DFT results

[r2SCAN meta-GGA] tetragonal ZnNi9Mo2 (space group P4/mmm), neutral zinc vacancy (VZn), Zn-rich: unrelaxed formation energy = 2.09 eV
[r2SCAN meta-GGA] tetragonal Fe3Sc2Si5 (space group P4/mnc), neutral silicon vacancy (VSi), site 8g at 0.18 0.68 0.25, Si-rich: unrelaxed formation energy = 2.08 eV
[r²SCAN+rVV10] rhombohedral Bi2Ge3Te6 (space group R3m), neutral germanium vacancy (VGe), site 3a at 0 0 0.73, Ge-rich: unrelaxed formation energy = 0.08 eV
[r²SCAN+rVV10] NaCl-type BiY, neutral bismuth vacancy (VBi), Bi-rich: unrelaxed formation energy = 3.39 eV